Simulation summary

We ran DFT (r2SCAN) on Ti4SiPN2 (P-6m2) and found that its cell volume V (Z = 1) is 97.92 Å³. When In2Sc4Y2PN (I4/mmm) is calculated with MS-B86bl, the cell volume V is 447.7 Å³ and the number of formula units Z is 2. When PaHSI (R3m) is calculated with r2SCAN+rVV10, the cell volume V (hexagonal axes, Z = 3) is 282.2 Å³ and the volume per atom is 23.52 Å³. When low-cristobalite aluminium orthophosphate (C2221) is calculated with r2SCAN+U, the cell volume V (Z = 4) is 352.8 Å³ and the volume per atom is 14.70 Å³. When half-Heusler NiHoSb is calculated with DFT (PBEsol), the cell volume V (12 atoms) is 246.0 Å³ and the volume per atom is 20.50 Å³. When Al2Si2S5O (Cm) is calculated with hybrid DFT (HSE06), the cell volume V (20 atoms) is 350.0 Å³. We ran DFT (PBE) on Ni3MoB4 (P63/m) and found that its cell volume V is 140.3 Å³ and its number of atoms in the cell is 16. When Ga4InAlN6 (Cm) is calculated with SevenNet-l3i5 (machine-learned potential), the cell volume V (24 atoms) is 292.2 Å³. We ran DFT (PBE) on MnCuO2 (C2/m) and found that its cell volume V (Z = 2) is 94.72 Å³. We ran DFT (r2SCAN) on IrNi2V (P4/mmm) and found that its cell volume V is 47.76 Å³ and its number of atoms in the cell is 4. We ran r2SCAN+D3(BJ) on Pd2AgCu3 (I4/mmm) and found that its cell volume V is 318.2 Å³ and its number of formula units Z is 4. We ran DFT (PBE) on H-lanthanum orthoborate and found that its cell volume V is 131.3 Å³ and its number of formula units Z is 2. We ran DFT (r2SCAN) on AuCu2Y5 (I4/mcm) and found that its cell volume V (Z = 4) is 788.5 Å³. We ran r2SCAN+D3 on Ba6SbB3S12 (P21/c) and found that its cell volume V (88 atoms) is 2240 Å³. When Ga3Sc4Si (Pmm2) is calculated with DFT (r2SCAN), the cell volume V (Z = 1) is 155.6 Å³. When La5BaSe8 (I-4) is calculated with DFT (PBEsol), the cell volume V (Z = 2) is 739.4 Å³. When Mg2HfZrO6 (P4/mmm) is calculated with SevenNet-0 (machine-learned potential), the cell volume V is 138.0 Å³ and the number of atoms in the cell is 10. When Ca5Si3 (I4/mcm) is calculated with DFT (r2SCAN), the cell volume V is 862.4 Å³ and the number of formula units Z is 4. When CuFeLa2Ge2 (P-6m2) is calculated with PET-OMat-S (machine-learned potential), the cell volume V (6 atoms) is 132.8 Å³. When Sr2Hf7O16 (R-3) is calculated with DFT (r2SCAN), the cell volume V (hexagonal axes, 75 atoms) is 936.0 Å³. When BiCsTe2 (R3m) is calculated with DFT (LDA), the cell volume V (hexagonal axes) is 462.9 Å³, the number of formula units Z is 3 and the volume per atom is 38.58 Å³. When Ta4LiN3 (R-3m) is calculated with DFT (r2SCAN), the cell volume V (hexagonal axes) is 301.9 Å³, the number of atoms in the cell is 24 and the volume per atom is 12.58 Å³. We ran HSEsol on Zn2Ga2S5 (P1) and found that its cell volume V is 549.5 Å³ and its number of formula units Z is 3. We ran DFT (r2SCAN) on NbBiSrBaO6 (P222) and found that its cell volume V is 615.6 Å³ and its number of atoms in the cell is 40. When V2Ti2ZrN5 (Immm) is calculated with DFT (PBE), the cell volume V is 196.4 Å³ and the number of formula units Z is 2. When Ni8La2As (Amm2) is calculated with DFT (r2SCAN), the cell volume V (Z = 2) is 328.0 Å³. When ZrN (F-43m) is calculated with optB88-vdW, the cell volume V (Z = 4) is 123.7 Å³ and the volume per atom is 15.46 Å³. When HgAg2SiS4 (I-42m) is calculated with DFT (r2SCAN), the cell volume V is 358.3 Å³ and the number of formula units Z is 2. When CrB-type YGe (Cmcm) is calculated with PET-MAD-S 1.6 (machine-learned potential), the cell volume V is 182.9 Å³ and the number of formula units Z is 4. When GaAl3Cd2Se8 (C2) is calculated with DFT (r2SCAN), the cell volume V is 730.2 Å³ and the number of formula units Z is 2. We ran DFT (r2SCAN) on InAgAu2Sb (P3m1) and found that its cell volume V is 112.7 Å³ and its number of formula units Z is 1. We ran DFT (PBE) on AgAl (P3m1) and found that its cell volume V (4 atoms) is 68.71 Å³ and its volume per atom is 17.18 Å³.